DFT results

NbHf₃C₄ (space group Pm3̄m) / PET-OMAD-S (machine-learned potential) / formation energy per atom: -0.94 eV/atom
MgCe₂N₂Se₂ (space group C2/m) / r2SCAN / formation energy per atom: -1.76 eV/atom
Na2NiCl2F2 (space group C2/m) / r2SCAN+U / formation energy per atom: -2.16 eV/atom
C₁₁H₁₃CuNO₆ (space group P2₁) / r2SCAN+rVV10 / formation energy per atom: -0.45 eV/atom